DFT results

formula & space group & method & result \\
\hline
Y3Au2In2 & Cmmm & DFT-r2SCAN & In 5p electron count per atom (filled states) 2.3; band center ε_5p − E$_{F}$ of occupied In states -2.08 eV \\
rhombohedral Y$_{3}$Fe$_{6}$CoNi$_{2}$ & #166 & DFT-r2SCAN & Y 4d electron count per atom (filled states) 2.4; band center ε_4d − E$_{F}$ of occupied Y states -2.23 eV; Fe 3d electron count per atom (filled states) 6.7; band center ε_3d − E$_{F}$ of occupied Fe states -2.67 eV; Co 3d electron count per atom (filled states) 7.8; band center ε_3d − E$_{F}$ of occupied Co states -2.31 eV \\
orthorhombic Hf$_{2}$Rh$_{5}$Ge & #55 & DFT-r2SCAN & Hf 5d electron count per atom (filled states) 2.8; band center ε_5d − E$_{F}$ of occupied Hf states -3.32 eV; Rh 4d electron count per atom (filled states) 8.3; band center ε_4d − E$_{F}$ of occupied Rh states -2.79 eV; Ge 4s electron count per atom (filled states) 1.3; band center ε_4s − E$_{F}$ of occupied Ge states -9.84 eV \\
hexagonal CrAs & #194 & DFT-r2SCAN & Cr 3d electron count per atom (filled states) 4.9; band center ε_3d − E$_{F}$ of occupied Cr states -2.88 eV; As 4s electron count per atom (filled states) 1.6; band center ε_4s − E$_{F}$ of occupied As states -11.75 eV; As 4p electron count per atom (filled states) 3.8; band center ε_4p − E$_{F}$ of occupied As states -3.82 eV \\
orthorhombic MnAlSiO$_{5}$ & #58 & r2SCAN+U & Mn 3d electron count per atom (filled states) 4.9; DOS-weighted average of E − E$_{VBM}$ over occupied Mn 3d states -3.43 eV; Al 3p electron count per atom (filled states) 0.7; DOS-weighted average of E − E$_{VBM}$ over occupied Al 3p states -4.77 eV; Si 3p electron count per atom (filled states) 0.9; DOS-weighted average of E − E$_{VBM}$ over occupied Si 3p states -5.27 eV \\
tetragonal CaPdPtGe$_{2}$ & #129 & DFT-r2SCAN & Ge 4p electron count per atom (filled states) 3.0; band center ε_4p − E$_{F}$ of occupied Ge states -3.57 eV \\
Sr$_{4}$Al$_{6}$O$_{12}$Te sodalite & - & DFT-r2SCAN & Te 5p electron count per atom (filled states) 5.3; DOS-weighted average of E − E$_{VBM}$ over occupied Te 5p states -0.09 eV \\
monoclinic Ba$_{2}$Rh$_{2}$Sn & #15 & DFT-r2SCAN & Ba 5p electron count per atom (filled states) 5.9; band center ε_5p − E$_{F}$ of occupied Ba states -13.54 eV; Rh 4d electron count per atom (filled states) 8.7; band center ε_4d − E$_{F}$ of occupied Rh states -1.76 eV; Sn 5s electron count per atom (filled states) 1.6; band center ε_5s − E$_{F}$ of occupied Sn states -7.45 eV \\
orthorhombic ScRhIn & #63 & DFT-r2SCAN & Sc 3d electron count per atom (filled states) 1.8; band center ε_3d − E$_{F}$ of occupied Sc states -2.11 eV; Rh 4d electron count per atom (filled states) 8.4; band center ε_4d − E$_{F}$ of occupied Rh states -2.59 eV; In 5s electron count per atom (filled states) 1.2; band center ε_5s − E$_{F}$ of occupied In states -6.02 eV \\
monoclinic NiGa$_{2}$MoO$_{6}$ & #15 & r2SCAN+U & Mo 4d electron count per atom (filled states) 3.7; DOS-weighted average of E − E$_{VBM}$ over occupied Mo 4d states -3.52 eV; O 2p electron count per atom (filled states) 5.0; DOS-weighted average of E − E$_{VBM}$ over occupied O 2p states -3.77 eV \\
cubic Cs$_{3}$MoF$_{6}$ & #225 & r2SCAN+U & Cs 5p electron count per atom (filled states) 6.0; DOS-weighted average of E − E$_{VBM}$ over occupied Cs 5p states -8.00 eV; Mo 4d electron count per atom (filled states) 3.9; DOS-weighted average of E − E$_{VBM}$ over occupied Mo 4d states -2.36 eV; F 2p electron count per atom (filled states) 5.7; DOS-weighted average of E − E$_{VBM}$ over occupied F 2p states -4.07 eV \\
monoclinic CrSnF$_{4}$ & #15 & r2SCAN+U & F 2p electron count per atom (filled states) 5.6; DOS-weighted average of E − E$_{VBM}$ over occupied F 2p states -5.91 eV \\
tetragonal Ti$_{2}$MnNiPt$_{2}$Al$_{2}$ & #115 & DFT-r2SCAN & Pt 5d electron count per atom (filled states) 8.9; band center ε_5d − E$_{F}$ of occupied Pt states -5.04 eV; Al 3p electron count per atom (filled states) 2.6; band center ε_3p − E$_{F}$ of occupied Al states -4.18 eV \\
monoclinic Ba$_{6}$TeSe$_{3}$S$_{2}$ & #12 & r2SCAN+rVV10 & Se 4p electron count per atom (filled states) 5.5; DOS-weighted average of E − E$_{VBM}$ over occupied Se 4p states -1.04 eV; S 3p electron count per atom (filled states) 5.5; DOS-weighted average of E − E$_{VBM}$ over occupied S 3p states -1.18 eV \\
orthorhombic In$_{4}$Se$_{3}$ & #58 & r2SCAN+rVV10 & In 5s electron count per atom (filled states) 1.3; DOS-weighted average of E − E$_{VBM}$ over occupied In 5s states -4.77 eV; In 5p electron count per atom (filled states) 1.5; Se 4p electron count per atom (filled states) 4.5; DOS-weighted average of E − E$_{VBM}$ over occupied Se 4p states -3.01 eV \\
tetragonal Ti$_{5}$FeRh$_{4}$ & #123 & DFT-r2SCAN & Ti 3d electron count per atom (filled states) 2.8; band center ε_3d − E$_{F}$ of occupied Ti states -2.61 eV; Fe 3d electron count per atom (filled states) 6.9; band center ε_3d − E$_{F}$ of occupied Fe states -2.23 eV; Rh 4d electron count per atom (filled states) 8.3; band center ε_4d − E$_{F}$ of occupied Rh states -3.54 eV \\
monoclinic C$_{16}$H$_{8}$F$_{4}$N$_{2}$ & #15 & r2SCAN+rVV10 & C 2p electron count per atom (filled states) 2.7; DOS-weighted average of E − E$_{VBM}$ over occupied C 2p states -4.97 eV; H 1s electron count per atom (filled states) 0.7; DOS-weighted average of E − E$_{VBM}$ over occupied H 1s states -5.52 eV; N 2p electron count per atom (filled states) 3.6; DOS-weighted average of E − E$_{VBM}$ over occupied N 2p states -2.94 eV \\
monoclinic C$_{7}$H$_{5}$Cl$_{6}$OSb & #11 & r2SCAN+rVV10 & C 2p electron count per atom (filled states) 2.7; DOS-weighted average of E − E$_{VBM}$ over occupied C 2p states -4.13 eV; O 2p electron count per atom (filled states) 4.6; DOS-weighted average of E − E$_{VBM}$ over occupied O 2p states -4.58 eV; Cl 3p electron count per atom (filled states) 5.3; DOS-weighted average of E − E$_{VBM}$ over occupied Cl 3p states -1.90 eV \\
Tl3As2Br9 & Cm & r2SCAN+rVV10 & Br 4p electron count per atom (filled states) 5.3; DOS-weighted average of E − E$_{VBM}$ over occupied Br 4p states -2.07 eV \\
C12H9Br2O4P & Pc & r2SCAN+rVV10 & O 2p electron count per atom (filled states) 4.8; DOS-weighted average of E − E$_{VBM}$ over occupied O 2p states -4.64 eV; Br 4p electron count per atom (filled states) 5.0; DOS-weighted average of E − E$_{VBM}$ over occupied Br 4p states -2.15 eV \\
monoclinic Sc$_{6}$BiAs$_{3}$P$_{2}$ & #12 & DFT-r2SCAN & Sc 3d electron count per atom (filled states) 1.8; Bi 6s electron count per atom (filled states) 1.6; band center ε_6s − E$_{F}$ of occupied Bi states -10.96 eV; Bi 6p electron count per atom (filled states) 3.8; band center ε_6p − E$_{F}$ of occupied Bi states -2.33 eV; As 4s electron count per atom (filled states) 1.6 \\
tetragonal MgFeRh$_{2}$ & #123 & DFT-r2SCAN & Fe 3d electron count per atom (filled states) 6.4; band center ε_3d − E$_{F}$ of occupied Fe states -3.56 eV; Rh 4d electron count per atom (filled states) 8.6; band center ε_4d − E$_{F}$ of occupied Rh states -2.22 eV \\
Pd2Pt7GaSb2 & Cmmm & DFT-r2SCAN & Pd 4d electron count per atom (filled states) 9.3; band center ε_4d − E$_{F}$ of occupied Pd states -3.12 eV; Pt 5d electron count per atom (filled states) 9.0; band center ε_5d − E$_{F}$ of occupied Pt states -3.25 eV; Ga 4s electron count per atom (filled states) 1.2; band center ε_4s − E$_{F}$ of occupied Ga states -7.13 eV \\
triclinic Fe$_{5}$(TeO$_{3}$)$_{6}$Cl$_{2}$ & #1 & r2SCAN+U+rVV10 & Cl 3p electron count per atom (filled states) 5.6; DOS-weighted average of E − E$_{VBM}$ over occupied Cl 3p states -2.69 eV; O 2p electron count per atom (filled states) 5.1; DOS-weighted average of E − E$_{VBM}$ over occupied O 2p states -4.29 eV \\